Calculated properties

Crystal, Space group, Method, Result, experimental value
CaZrP₂, R-3m, r²SCAN, hull distance 0.0 meV atom⁻¹; atomization energy per atom 5.12 eV/atom; density of states at the Fermi level 0.11 per eV per atom; band-structure Sommerfeld coefficient γ_band 1.04 mJ/(mol K²); calculated density 3.77 g/cm^3, -
NiZn₃, Pm-3m, r²SCAN, hull distance 43 meV atom⁻¹; atomization energy per atom 2.43 eV/atom; density of states at the Fermi level 0.34 per eV per atom; band-structure Sommerfeld coefficient γ_band 3.24 mJ/(mol K²); calculated density 8.42 g/cm^3, -
Zr₂AuGe₂, P4/mbm, r²SCAN, hull distance 74 meV atom⁻¹; atomization energy per atom 5.18 eV/atom; density of states at the Fermi level 0.33 per eV per atom; band-structure Sommerfeld coefficient γ_band 3.85 mJ/(mol K²); calculated density 9.47 g/cm^3; DFT+SOC formation energy -0.673 eV/atom, -
FeZn3, P4/mmm, r²SCAN, hull distance 25 meV atom⁻¹; atomization energy per atom 2.27 eV/atom; density of states at the Fermi level 0.32 per eV per atom; band-structure Sommerfeld coefficient γ_band 3.00 mJ/(mol K²); calculated density 7.88 g/cm^3, -
Tl4Pu3ZrS8, R-3m, r2SCAN+rVV10, hull distance 36 meV atom⁻¹; atomization energy per atom 4.66 eV/atom; density of states at the Fermi level 0.47 per eV per atom; band-structure Sommerfeld coefficient γ_band 17.8 mJ/(mol K²); calculated density 7.61 g/cm^3; DFT+SOC formation energy -1.411 eV/atom, -
BaSrSb, F-43m, r2SCAN+rVV10, hull distance 98 meV atom⁻¹; atomization energy per atom 3.34 eV/atom; density of states at the Fermi level 0.52 per eV per atom; band-structure Sommerfeld coefficient γ_band 3.66 mJ/(mol K²); calculated density 4.49 g/cm^3; DFT+SOC formation energy -1.023 eV/atom, -
MgRh4Zn2Sn, P4/mmm, r²SCAN, hull distance 13 meV atom⁻¹; atomization energy per atom 4.26 eV/atom; density of states at the Fermi level 0.30 per eV per atom; band-structure Sommerfeld coefficient γ_band 5.68 mJ/(mol K²); calculated density 9.88 g/cm^3; DFT+SOC formation energy -0.552 eV/atom, -
IrIn₂SnBr, P4/mmm, r2SCAN+rVV10, hull distance 9 meV atom⁻¹; atomization energy per atom 4.07 eV/atom; density of states at the Fermi level 0.009 per eV per atom; band-structure Sommerfeld coefficient γ_band 0.10 mJ/(mol K²); calculated density 7.64 g/cm^3; DFT+SOC formation energy -0.498 eV/atom, -
Ca₂RhZn₃, P6₃/mmc, r²SCAN, hull distance 0.0 meV atom⁻¹; atomization energy per atom 2.78 eV/atom; density of states at the Fermi level 0.56 per eV per atom; band-structure Sommerfeld coefficient γ_band 7.86 mJ/(mol K²); calculated density 5.62 g/cm^3, -
Au₉InBi₂, P-1, r²SCAN, hull distance 57 meV atom⁻¹; atomization energy per atom 3.14 eV/atom; density of states at the Fermi level 0.32 per eV per atom; band-structure Sommerfeld coefficient γ_band 9.0 mJ/(mol K²); calculated density 15.42 g/cm^3; DFT+SOC formation energy 0.032 eV/atom, -
TiMo₂B₂, P4/mbm, r²SCAN, hull distance 5 meV atom⁻¹; atomization energy per atom 6.35 eV/atom; density of states at the Fermi level 0.21 per eV per atom; band-structure Sommerfeld coefficient γ_band 2.55 mJ/(mol K²); calculated density 7.72 g/cm^3, -
RhPd₃Sn₂, Pmc2₁, r²SCAN, hull distance 2 meV atom⁻¹; atomization energy per atom 4.54 eV/atom; density of states at the Fermi level 0.25 per eV per atom; band-structure Sommerfeld coefficient γ_band 3.60 mJ/(mol K²); calculated density 11.03 g/cm^3; DFT+SOC formation energy -0.487 eV/atom, -
Yb₂RhOsO₆, C2/m, r²SCAN, hull distance 146 meV atom⁻¹; atomization energy per atom 5.56 eV/atom; density of states at the Fermi level 0.90 per eV per atom; band-structure Sommerfeld coefficient γ_band 21.1 mJ/(mol K²); calculated density 10.44 g/cm^3; DFT+SOC formation energy -2.114 eV/atom, -
Y₂Rh₅GaB₂, P4/mbm, r²SCAN, hull distance 0.0 meV atom⁻¹; atomization energy per atom 5.94 eV/atom; density of states at the Fermi level 0.30 per eV per atom; band-structure Sommerfeld coefficient γ_band 7.1 mJ/(mol K²); calculated density 9.21 g/cm^3, -
Mn₂Pd₅In, Pbam, r²SCAN, hull distance 1 meV atom⁻¹; atomization energy per atom 4.20 eV/atom; density of states at the Fermi level 0.22 per eV per atom; band-structure Sommerfeld coefficient γ_band 4.16 mJ/(mol K²); calculated density 10.14 g/cm^3, -
TiPd₃Cu, Cmcm, r²SCAN, hull distance 31 meV atom⁻¹; atomization energy per atom 4.67 eV/atom; density of states at the Fermi level 0.40 per eV per atom; band-structure Sommerfeld coefficient γ_band 4.70 mJ/(mol K²); calculated density 10.04 g/cm^3, -
K₄Cu₃MgF₁₂, Cmmm, r²SCAN, hull distance 21 meV atom⁻¹; atomization energy per atom 4.03 eV/atom; density of states at the Fermi level 0.13 per eV per atom; band-structure Sommerfeld coefficient γ_band 6.2 mJ/(mol K²); calculated density 3.87 g/cm^3, -
La₂RhAl, Amm2, r²SCAN, hull distance 84 meV atom⁻¹; atomization energy per atom 4.81 eV/atom; density of states at the Fermi level 0.80 per eV per atom; band-structure Sommerfeld coefficient γ_band 7.56 mJ/(mol K²); calculated density 6.47 g/cm^3, -
Sc₃Ni₆Zn₂, Im-3m, r²SCAN, hull distance 0.0 meV atom⁻¹; atomization energy per atom 4.37 eV/atom; density of states at the Fermi level 0.47 per eV per atom; band-structure Sommerfeld coefficient γ_band 12.1 mJ/(mol K²); calculated density 6.59 g/cm^3, -
CuAu₁₄Si, Amm2, r²SCAN, hull distance 50 meV atom⁻¹; atomization energy per atom 3.49 eV/atom; density of states at the Fermi level 0.30 per eV per atom; band-structure Sommerfeld coefficient γ_band 11.2 mJ/(mol K²); calculated density 17.19 g/cm^3; DFT+SOC formation energy 0.032 eV/atom, -
YPtSn, P-62m, r²SCAN, hull distance 0.0 meV atom⁻¹; atomization energy per atom 5.54 eV/atom; density of states at the Fermi level 0.30 per eV per atom; band-structure Sommerfeld coefficient γ_band 2.10 mJ/(mol K²); calculated density 10.3 g/cm^3; DFT+SOC formation energy -1.168 eV/atom, -
Tb₆Co₂Ga, Immm, r²SCAN, hull distance 12 meV atom⁻¹; density of states at the Fermi level 0.58 per eV per atom; band-structure Sommerfeld coefficient γ_band 12.42 mJ/(mol K²); calculated density 8.65 g/cm^3; total magnetic moment without the 4f contribution 0.00 μB per formula unit, -
TiGeSi, Cmcm, r²SCAN, hull distance 56 meV atom⁻¹; atomization energy per atom 4.89 eV/atom; density of states at the Fermi level 0.23 per eV per atom; band-structure Sommerfeld coefficient γ_band 1.62 mJ/(mol K²); calculated density 5.43 g/cm^3, -
VCo₄Ni₁₅, P4/mmm, r²SCAN, hull distance 32 meV atom⁻¹; atomization energy per atom 4.69 eV/atom; density of states at the Fermi level 1.11 per eV per atom; band-structure Sommerfeld coefficient γ_band 52.2 mJ/(mol K²); calculated density 9.05 g/cm^3, -
RhBi2, P-1, r2SCAN+rVV10, hull distance 20 meV atom⁻¹; atomization energy per atom 3.85 eV/atom; density of states at the Fermi level 0.18 per eV per atom; band-structure Sommerfeld coefficient γ_band 1.26 mJ/(mol K²); calculated density 11.34 g/cm^3; DFT+SOC formation energy -0.149 eV/atom, "RhBi2 (arsenopyrite, P21/c): density 11.86 g/cm³ (298 K)"
TiCu₅In₂, P4/mmm, r²SCAN, hull distance 57 meV atom⁻¹; atomization energy per atom 3.66 eV/atom; density of states at the Fermi level 0.33 per eV per atom; band-structure Sommerfeld coefficient γ_band 6.16 mJ/(mol K²); calculated density 8.52 g/cm^3, -
Rh4Cu3Sb, I4/mmm, r²SCAN, hull distance 39 meV atom⁻¹; atomization energy per atom 4.62 eV/atom; density of states at the Fermi level 1.06 per eV per atom; band-structure Sommerfeld coefficient γ_band 20.00 mJ/(mol K²); calculated density 11.01 g/cm^3; DFT+SOC formation energy -0.116 eV/atom, -
Ti₃Co₂Al, P4/mmm, r²SCAN, hull distance 48 meV atom⁻¹; atomization energy per atom 4.90 eV/atom; density of states at the Fermi level 0.56 per eV per atom; band-structure Sommerfeld coefficient γ_band 7.98 mJ/(mol K²); calculated density 5.59 g/cm^3, -
LaPt2Si, Cmcm, r²SCAN, hull distance 0.0 meV atom⁻¹; atomization energy per atom 6.22 eV/atom; density of states at the Fermi level 0.57 per eV per atom; band-structure Sommerfeld coefficient γ_band 5.32 mJ/(mol K²); calculated density 11.57 g/cm^3; DFT+SOC formation energy -1.209 eV/atom, -
CaLa₂ScSe₄, P2/m, r2SCAN+rVV10, hull distance 65 meV atom⁻¹; atomization energy per atom 5.33 eV/atom; density of states at the Fermi level 0.50 per eV per atom; band-structure Sommerfeld coefficient γ_band 9.44 mJ/(mol K²); calculated density 5.57 g/cm^3, -
Y5Bi4S, I4/m, r2SCAN+rVV10, hull distance 54 meV atom⁻¹; atomization energy per atom 4.82 eV/atom; density of states at the Fermi level 0.24 per eV per atom; band-structure Sommerfeld coefficient γ_band 5.6 mJ/(mol K²); calculated density 7.48 g/cm^3; DFT+SOC formation energy -1.303 eV/atom, -
Cs₄MnSe₄, Ccce, r2SCAN+rVV10, hull distance 89 meV atom⁻¹; atomization energy per atom 3.10 eV/atom; density of states at the Fermi level 0.15 per eV per atom; band-structure Sommerfeld coefficient γ_band 3.24 mJ/(mol K²); calculated density 4.21 g/cm^3, -